PBEsol+DMFT run on CaPd2PSi [I4mm] finished: γ_el = 4.490 mJ/(mol K²)
PBEsol+DMFT run on HfTi2Si2 (100) [P4/mbm], d_slab = 6.9 Å finished: γ_el = 15.050 mJ/(mol K²)
PBEsol+DMFT run on NbPtS3Te [Pm] finished: γ_el = 6.792 mJ/(mol K²)
PBEsol+DMFT run on HfNb2S6 [P-31m] finished: γ_el = 12.888 mJ/(mol K²)
PBEsol+DMFT run on In3TiSn2O6 [C2/m] finished: γ_el = 30.98 mJ/(mol K²)
PBEsol+DMFT run on CoPt2Pd2 [I4mm], on the lattice of CoPt2Ni2 finished: γ_el = 38.765 mJ/(mol K²)
PBEsol+DMFT run on La2Pd2Zn [C2/m] finished: γ_el = 7.295 mJ/(mol K²)
PBEsol+DMFT run on CoIrSb2O8 [P-1], ε_biax = +0.75% in the (010) plane finished: γ_el = 20.11 mJ/(mol K²)
PBEsol+DMFT run on Ti2SiAsTe2 [P-4m2], atomically thin sheet, 1 monolayer finished: γ_el = 5.784 mJ/(mol K²)
PBEsol+DMFT run on Mo3Au2 [I4/mmm] finished: γ_el = 9.520 mJ/(mol K²)
PBEsol+DMFT run on Li2Ti3TaO8 [P4_332] finished: γ_el = 32.37 mJ/(mol K²)
PBEsol+DMFT run on Ba2Ag2TiSe4S [Cm] finished: γ_el = 2.31 mJ/(mol K²)
PBEsol+DMFT run on La3Ni2N3P2 (100) [I4/mmm], d_slab = 3.8 Å finished: γ_el = 21.25 mJ/(mol K²)
PBEsol+DMFT run on Hf5Ti2N3 [R-3m] finished: γ_el = 17.23 mJ/(mol K²)
PBEsol+DMFT run on MnTa2S6 [C2/m], atomically thin sheet, 2L finished: γ_el = 22.680 mJ/(mol K²)
PBEsol+DMFT run on CoV [Pm-3m] finished: γ_el = 29.24 mJ/(mol K²)